DFT results

Fr2LiBiBr6 in Fm-3m
functional: r²SCAN+rVV10
constant-volume heat capacity (Cv, 50 K): 163 J/(mol K)
constant-volume heat capacity (Cv, 100 K): 215 J/(mol K)
constant-volume heat capacity (Cv, 200 K): 239 J/(mol K)
constant-volume heat capacity (Cv, 298 K): 245 J/(mol K)
constant-volume heat capacity (Cv, 600 K): 248 J/(mol K)
constant-volume heat capacity (Cv, 1000 K): 249 J/(mol K)